When Al₃AuNb₂ (P6₃/mmc) is calculated with DFT-r2SCAN, the unscreened plasma energy of the conduction electrons is 2.53 eV, the lowest bare plasma energy over all polarisations is 1.92 eV, the position of the lowest plasmon resonance is 19.30 eV, the solar energy absorption of an opaque layer is 45 %, the luminous transmittance T_lum for a 10 nm thin film is 18 % and the spectral width of the hyperbolic regime is 0.00 eV.